Computed values

Formula  Symmetry  Case  Method  Result
hexagonal Mg(0001)/tetragonal YSi₂(001) interface, coincidence cell 2  -  -  r2SCAN+rVV10  ideal work of separation 1.72 J/m²; minimum interfacial distance 2.59 angstrom; CPD -0.633 eV
Zn3Te2S  P21  (100) surface  r²SCAN  surface energy per unit area 0.30 J/m²